Simulation summary

r²SCAN predicts that PbHgBa (P-3m1) has a cell volume (6 atoms) of 209.9 Å³ and a volume per atom of 34.99 Å³.